Calculated properties

Within r2SCAN meta-GGA, Cd4S3Se (Cm) is found to have a static dielectric constant of 9.
Within HSE06+SOC, positive charge carriers (holes) in orthorhombic-I ZrO2 (Pbca, no. 61) is found to have a Seebeck coefficient (1e+18 cm⁻³ doping, 600 K) of 798 uV/K, a Seebeck coefficient (1e+19 cm⁻³ doping, 600 K) of 600 uV/K, a Seebeck coefficient (1e+20 cm⁻³ doping, 600 K) of 402 uV/K and a Seebeck coefficient (1e+21 cm⁻³ doping, 600 K) of 214 uV/K.
Within r²SCAN+rVV10, La2CaSe4 (P2/m, no. 10) is found to have an incompressibility of 41 GPa.
Within Ziman's formula (on r²SCAN's electron-phonon coupling, with PBEsol's spin-orbit correction), MoTaB2 (Amm2, no. 38) is found to have a relative increase in electron-phonon resistivity with temperature at room temperature in r²SCAN (spin-orbit correction included, if any) of 0.430 % per K.
Within r2SCAN meta-GGA, ZnPdAu6 (I4/mmm) is found to have a lowest ω_opt(Γ) (< 0 if imaginary) of 49.82 cm⁻¹.
Within r²SCAN+U and HSE06, MnBF5 (C2/c, no. 15) is found to have a static dielectric constant of 5.
Ga3Cu7Ca2 (P2/m, no. 10) was studied in r2SCAN meta-GGA, where its maximum ρλ over the transport axes equals 14.8 ×10⁻¹⁶ Ω m².
ThPb3 (Pm-3m) was studied in r2SCAN meta-GGA, where its Fermi-level density of states g(EF) in the presence of SOC equals 0.95 per eV per atom.
Zn2CdMg2O5 (R-3m, no. 166) (ε_[1-100] = -0.75%, uniaxial) was studied in r2SCAN meta-GGA, where its volume equals 10 A^3/atom.
A two-dimensional structure of ordered GaTe0.375Se0.625 (Cm, no. 8) (1 ML) was studied in rVV10, where its cleavage energy Ecl equals 0.3 J m⁻².
Within r²SCAN+rVV10, C24H10Cr2F4O10P2 (P-1, no. 2) is found to have a calculated smallest valence-to-conduction band separation at the same k-point of 3.24 eV.
Within r2SCAN meta-GGA, Pr2Fe17N3 (R-3m) is found to have a volume of 13 A^3/atom.
ThRh2Ge2 (I4/mmm) was studied in r2SCAN meta-GGA, where its average Bader volume per Th atom equals 21.8 Å³, its average Bader volume per Rh atom equals 18.1 Å³ and its average Bader volume per Ge atom equals 16.2 Å³.
Within r2SCAN meta-GGA, V8Nb3Zr (P3m1, no. 156) is found to have an elastic tensor component C11 of 211 GPa, an elastic tensor component C12 of 175 GPa, an elastic tensor component C13 of 159 GPa, an elastic tensor component C33 of 226 GPa, an elastic tensor component C44 of 19.8 GPa and an elastic tensor component C14 of 0.7 GPa.
Within r2SCAN meta-GGA, PbCdSe2O6 (R-3, no. 148) is found to have a volume of 15 A^3/atom.
Within r2SCAN meta-GGA, Ga3ZnMg4Ba2 (P-4m2, no. 115) is found to have a calculated energy gap of 0.0 eV.
TcRe4C3 (Cmcm, no. 63) was studied in r2SCAN meta-GGA, where its volume equals 11 A^3/atom.
VMoO5 (Cm) was studied in HSE06 hybrid DFT, where its ion-clamped dielectric constant equals 8.04, its refractive index equals 2.84, its birefringence equals 1.837, its reflectivity below the band gap equals 0.229 and its αe equals 15.1 Å³ per formula unit.
CoSb2S2O4F12 (P-1) was studied in r²SCAN+U+rVV10, where its energy separation to the next valence band of the same spin equals 0.07 eV and its absolute energy difference between the majority- and minority-spin VBMs equals 0.07 eV.
Within r2SCAN meta-GGA, Cd2ZnSnF8 (Cmmm) is found to have a formation energy of -2.4 eV atom⁻¹.
Within r²SCAN+U, Mo3Cu2YbO12 (P2_1/m, no. 11) is found to have a net magnetization of 0.1 Bohr magnetons per atom.
Within r2SCAN meta-GGA, Al2Tl2Sb2O7 (P-3m1, no. 164) is found to have an elastic tensor component C11 of 142 GPa, an elastic tensor component C12 of 62.1 GPa, an elastic tensor component C13 of 22.1 GPa, an elastic tensor component C33 of 48.5 GPa, an elastic tensor component C44 of 9.8 GPa and an elastic tensor component C14 of -1.9 GPa.
beta-CuI (P6_3mc, no. 186) was studied in r²SCAN+rVV10, where its average on-site force constant of Cu equals 52 N/m and its average on-site force constant of I equals 97 N/m.
The (01-1) surface of Mg2B2O5 (P-1) (ending in O over Mg) was studied in r2SCAN meta-GGA, where its energy of occupied surface states above the valence band maximum equals 0.16 eV, its bulk CBM minus lowest unoccupied surface-state energy equals 0.35 eV and its half the trace of the surface stress tensor (tensile positive) equals 1.4 N/m.
Within HSE06 hybrid DFT, InAl4Sb5 (Imm2) is found to have a calculated smallest valence-to-conduction band separation at the same k-point of 1.68 eV.
Re2NiSr4O12 (R-3m, no. 166) was studied in r²SCAN+U, where its distance between the nearest rhenium and oxygen atoms equals 1.82 Å, its distance between the nearest nickel and oxygen atoms equals 2.03 Å and its distance between the nearest strontium and oxygen atoms equals 2.66 Å.
GaPt3BaSi (Cmcm, no. 63) was studied in r2SCAN meta-GGA, where its Im ε_inter at ħω = 3 eV equals 14 and its Im ε_inter at ħω = 5 eV equals 5.4.
The (110) facet of NiNa3H5 (Cmcm, no. 63) (H-terminated, with Na beneath, from the bulk band edges) was studied in HSE06 hybrid DFT, where its surface electron affinity equals 2.7 eV.
Within r2SCAN meta-GGA, RuFe7O12 (P1, no. 1) (remark: hardly tested for such a crystal) is found to have a (BH)max upper limit (r2SCAN, self-consistent) of 10 kJ/m³.
ThSi2-type GdSi2 was studied in r2SCAN meta-GGA, where its L* equals 81, its a* equals 2, its CIELAB b* (+ yellow, − blue) equals 5 and its chroma in the CIE L*a*b* colour space equals 6.
K2Cs4SbAs (P-6m2, no. 187) was studied in r²SCAN+rVV10, where its formation energy equals -0.5 eV atom⁻¹.
CuMoVTi (F-43m, no. 216) was studied in r2SCAN meta-GGA, where its volume equals 14 A^3/atom.